* BaP3 (space group C2/m), electrons: HSE06 + SOC Seebeck coefficient at 300 K (doping 1e+18 per cm³) -448 μV/K, Seebeck coefficient at 300 K (doping 1e+19 per cm³) -253 μV/K, Seebeck coefficient at 300 K (doping 1e+20 per cm³) -83 μV/K
* BaAs2P (space group #12): r2SCAN shear modulus 23 GPa, Young's modulus 58 GPa
* Fm-3m Cu(111)/Pnma BaSi2O5(100) junction: r2SCAN+rVV10 shortest distance across 2.35 Å, interface dipole 2.35 eV
* Mg2HfZrRh4 (space group P4/mmm): r2SCAN interband ε2 (3 eV) 10, interband ε2 (5 eV) 13
* Mg4ZnSSe4 (space group #1): r2SCAN volume 24.7 Å³/atom
* TiRuRhSb (space group #119): r2SCAN interband ε2 (3 eV) 27, interband ε2 (5 eV) 8.6
* BaSbO(BO3) (space group #62): r2SCAN energy above hull 0.0 meV/atom, cohesive energy 5.62 eV/atom, density 5.13 g/cm³, formation energy with spin-orbit coupling -2.451 eV/atom
* LuHfH4 (space group #123): r2SCAN field gradient Vzz (Lu) -1.27 ×10²¹ V/m², field gradient's asymmetry (Lu) 0.00, quadrupole coupling size (Lu) 107 MHz, highest NQR line (Lu) 22.9 MHz, field gradient Vzz (Hf) 0.08 ×10²¹ V/m², field gradient's asymmetry (Hf) 0.00
* BaSr11Al4O16F4 (space group #89): r2SCAN electron Frohlich coupling 2.79, electron polaron binding 142 meV, electron polaron mass 0.74 m_e, hole Frohlich coupling 6.57, mean longitudinal polar phonon 49 meV
* Ba2Ga7Sn (space group #21), Ge_Ga center (site 3 of 5), 1 out of 21: MACE-MPA-0 (machine-learned potential) substitution energy 0.25 eV
* CdHf(BO3)2 (space group R-3), neutral O vacancy, O-rich: r2SCAN defect formation energy 6.35 eV
* Sr3Ge2B6O16 (space group P-1), (011) surface, ending in O over SrO, from the bulk band edges: HSE06 surface ionization energy 7.90 eV
* Ca6IrAg5 (space group #65): r2SCAN resistivity times mean free path along worst axis 15.3 ×10⁻¹⁶ Ω m²
* Ni14RhGe (space group Amm2): r2SCAN states at the Fermi level 1.09 per eV per atom
* CsPu2Cl8 (space group #123): r2SCAN+rVV10 nearest neighbours (Pu–Cl) 2.80 Å, nearest neighbours (Cs–Cl) 3.47 Å
* amorphous Ga79Ge21 oxide: r2SCAN+rVV10 (remark: a learned potential made the glass) density 4.997 g/cm³, Young's modulus 96.406 GPa, mean coordination of the cations 4.605, mean bond length 1.872 Å, formation energy -1.921 eV/atom
* InP/In0.625Ga0.375As0.875P0.125 heterostructure on InP(110): HSE06 + SOC electron barrier from the first layer into the second -0.294 eV, hole barrier from the first layer into the second -0.424 eV, calculated first layer's gap 1.384 eV, calculated second layer's gap 0.667 eV
* Pd12Cu3In (space group #123): r2SCAN nearest neighbours (Pd–Cu) 2.70 Å, nearest neighbours (Pd–Pd) 2.70 Å, nearest neighbours (Pd–In) 2.75 Å
* RhIrSb6 (space group C2/m): HSE06 calculated band gap 0.22 eV
* GdPd2Al3 (space group #191): r2SCAN electrons per atom (filled shells, Gd 5d) 2.1, band centre from the Fermi level (filled shells, Gd 5d) -2.22 eV, electrons per atom (filled shells, Gd 4f) 7.0, band centre from the Fermi level (filled shells, Gd 4f) -5.26 eV, electrons per atom (filled shells, Pd 4d) 9.3, band centre from the Fermi level (filled shells, Pd 4d) -3.72 eV
* NbPd9Ga2 (space group #123): r2SCAN energy of formation -0.49 eV/atom
* La2MgAg3Ga4 (space group #115): r2SCAN resistivity times mean free path along worst axis 20.6 ×10⁻¹⁶ Ω m²
* Mn3FeB3C (space group Pm), +2.4% biaxial strain in the (001) plane, other dimensions held: TASK density of states within about 0.2 eV of the Fermi level 0.305 states/eV per atom, spin polarisation near the Fermi level 18.72 %, largest spin moment on one atom 2.898 μB
* Ca2ZnSn (space group #123), neutral V_Sn center, 32-atom cell, μ_i = μ_i(pure element): r2SCAN defect formation energy 1.69 eV